Calculated properties

At the r²SCAN+rVV10 level, the (10$\bar{1}$0) face of wadeite-type K$_2$Si$_4$O$_9$ (remark: a learned potential puts a cut that couldn't be used 0.23 J/m² lower) shows a VBM depth below vacuum (semi-local functional) of 6.58 eV and a depth of the conduction band minimum below the vacuum level in semilocal DFT of 1.02 eV.
According to DFT-r2SCAN, monoclinic Pd$_8$MnV$_2$ in C2/m has a saturation magnetization of 0.047 T and a spin polarization at the Fermi level of -35 %.
According to DFT-r2SCAN, monoclinic Mn$_2$WV$_6$ in C2/m has an electric field gradient V$_{zz}$ at W of -3.77 ×10²¹ V/m², an asymmetry parameter of the electric field gradient at W of 0.68, an electric field gradient V$_{zz}$ at Mn of 1.33 ×10²¹ V/m², an asymmetry parameter of the electric field gradient at Mn of 0.76, a Mn NQCC (absolute value) of 10.6 MHz and a maximum manganese nuclear quadrupole resonance (NQR) frequency of 2.93 MHz.
According to r²SCAN+rVV10, monoclinic C7H5AgN2 in P21/c, no. 14 has a ΔE$_{hull}$ of 209 meV/atom, an E$_{coh}$ per atom of 5.18 eV per atom and a ρ$_{calc}$ of 2.52 g cm⁻³.
At the DFT-r2SCAN level, Hf2Zn2Al in Cmmm shows a reflectivity for light of wavelength 450 nm of 51 %, a reflectivity for light of wavelength 550 nm of 50 %, a reflectivity for light of wavelength 633 nm of 54 % and a reflectivity for light of wavelength 650 nm of 55 %.
At the r²SCAN+rVV10 level, Pnma SrZnO2(100) on Cm AlGa3N4(010) [wurtzite (11-20)] shows a work of separation of 1.27 J/m², a shortest film–substrate distance of 1.77 angstrom and an interface dipole potential step ΔV of -2.07 eV.
At the DFT-PBEsol level, TaAl4 in R-3m shows a ρλ along the c-axis of 17.42 10⁻¹⁶ Ω m².
At the DFT-r2SCAN level, SbAsS3 in P21/c shows a computed band gap E$_g$ of 2.1 eV. As measured, SbAsS3 (amorphous) has an optical gap of 1.87 eV (film, 298 K, indirect allowed Tauc fit, after 532 nm laser illumination, optical transmission).
At the DFT-r2SCAN level, MnCu6Ga in P-6m2 shows an electronic density of states at the Fermi level N(E$_F$) of 0.29 per eV per atom.
At the DFT-HSE06 level, monoclinic ordered Mg$_{0.75}$Cd$_{0.25}$S$_{0.25}$Se$_{0.25}$Te$_{0.5}$ in Cm shows a computed smallest valence-to-conduction band gap at the same k-point of 2.395 eV.
At the r²SCAN+rVV10 level, RhSi(100) grown on AlSb(110) (remark: this method failed a lab check: work of separation) shows a work of separation of 1.31 J/m².
At the HSE06 + SOC level, electrons in Cs2GeF6 in Fm-3m shows a Seebeck coefficient (1e+18 cm⁻³ doping, 900 K) of -562 μV/K, a Seebeck coefficient (1e+19 cm⁻³ doping, 900 K) of -365 μV/K and a Seebeck coefficient (1e+20 cm⁻³ doping, 900 K) of -179 μV/K.
At the DFT-r2SCAN level, CaCr6Ge6 in Amm2 shows a K$_0$ of 85 GPa.
At the HSE06 + SOC level, electrons in SrGeV2O8 in C2/c shows a maximum power factor divided by relaxation time at room temperature of 16 ×10¹⁰ W/(m K² s), a maximum power factor divided by relaxation time at 600 K of 25 ×10¹⁰ W/(m K² s) and a maximum power factor divided by relaxation time at 900 K of 26 ×10¹⁰ W/(m K² s).
According to DFT-r2SCAN, trigonal GaIn$_2$Au$_6$ in P$\bar{3}$m1 has a lightness (L*) of 79, a colour parameter a* of 5, a CIE b* of -4 and a chroma C* of 6.
According to r²SCAN and HSE06, Zr$_2$Gd$_2$O$_7$ pyrochlore has a band center of the strongest IR absorption of 321 cm^-1, an I$_{IR}$ of the strongest band of 5779 km/mol, a total infrared absorption intensity of 13136 km/mol and a wavenumber of the highest-lying longitudinal polar phonon of 691 cm^-1.
At the DFT-r2SCAN level, tetragonal Al$_2$ZnPt$_9$ in P4/mmm shows a K$_0$ of 243 GPa.
According to r²SCAN+rVV10, orthorhombic InTlSiF$_6$ in Fmm2 has a magnetic moment of 0.0 Bohr magnetons per atom.
According to DFT-HSE06, the (101) surface of Hf7ZrO16 in I-4m2 (ending in 2 O over 2 O and Hf3Zr, from the bulk band edges) has a surface EA of 2.0 eV.
At the r²SCAN+rVV10 level, Li(100) grown on ZrSiSe(001) shows a work of separation of 1.10 J/m², a shortest film–substrate distance of 2.43 angstrom and a Φ(film) − Φ(substrate) of -1.78 eV.
At the DFT-PBEsol level, Ti10Si6C in P-31m shows a ΔH$_f$ of -0.9 eV per atom.
At the r²SCAN+U level, monoclinic MoFeLiO$_4$Cl in P2$_1$/m shows an electron density-of-states effective mass of 7.0 m0, an effective density of states at the conduction band edge at room temperature of 4.6e+20 cm^-3, an energy separation to the next conduction band of the same spin of 0.00 eV, a m$_h$* of 9.8 m0, a density of states effective mass of holes of 11 m0 and a valence-band effective DOS at room temperature of 9.2e+20 cm^-3.
According to r²SCAN+rVV10, CsAgYBr6 in C2 has an average Bader volume of Cs of 40.2 Å^3, an average Bader volume of Ag of 18.4 Å^3, an average Bader volume of Y of 14.9 Å^3 and an average Bader volume of Br of 40.4 Å^3.
According to DFT-r2SCAN, amorphous Fe77B13Co10 (remark: a learned potential made the glass) has a volumetric mass density of 7.554 g cm⁻³, an average CN of 12.425, a mean nearest-neighbour bond distance of 2.511 angstrom and a formation energy relative to the pure elements of 0.060 eV per atom.
According to r²SCAN+U, the (100) surface of FeSn2SbO8 in Immm has a γ$_{surf}$ of 1.2 J/m².
According to r²SCAN + SOC, monoclinic Cu$_5$YBa$_2$S$_6$ in C2/m (remark: The undoped crystal's own electrons and holes change the coefficient by 10 μV/K or more up to 10¹⁸ per cm³ at 900 K, and the second set's often at heavier doping and lower temperature too. Those values hang on the gap, and on giving electrons and holes the same relaxation time. r2SCAN usually makes a gap too narrow. HSE06 gives these bands a gap of 1.83 eV) has an intrinsic thermopower at 600 K with a scattering rate proportional to the density of states of -533 μV/K and an intrinsic thermopower at 900 K with a scattering rate proportional to the density of states of -498 μV/K.
According to HSE06 + SOC, conduction-band electrons in monoclinic In$_2$Sr$_2$O$_5$ in C2/m has a Seebeck coefficient (1e+18 cm⁻³ doping, 900 K) of -481 μV/K, a Seebeck coefficient (1e+19 cm⁻³ doping, 900 K) of -286 μV/K and a Seebeck coefficient (1e+20 cm⁻³ doping, 900 K) of -117 μV/K.
At the r²SCAN+rVV10 level, triclinic CdAgCl$_6$ in P$\bar{1}$ shows a m*$_e$ (∥ layers) of 34 m0, an electron density-of-states effective mass of 15 m0, an effective density of states at the conduction band edge at room temperature of 1.4e+21 cm^-3, an energy separation to the next conduction band of the same spin of 2.04 eV, a m$_h$* of 7.8 m0 and an in-plane m$_h$* of 13 m0.
At the DFT-HSE06 level, HfV3N4 in I4/mmm shows a ΔH$_f$ of -1.1 eV per atom.
According to r²SCAN+rVV10, Ba<sub>2</sub>MnHfTe<sub>5</sub> in Cmc2<sub>1</sub> has a computed band gap E$_g$ of 0.5 eV.
According to DFT-r2SCAN, tetragonal Au$_2$CaBa$_2$ in P4/mbm has a Ca NQCC (absolute value) of 1.08 MHz and a maximum calcium nuclear quadrupole resonance (NQR) frequency of 0.232 MHz.
According to TM, hexagonal NiPdPtZr$_3$Si$_3$ in P$\bar{6}$2m has an average DOS within approximately ±0.4 eV of the Fermi level of 0.556 states/eV per atom.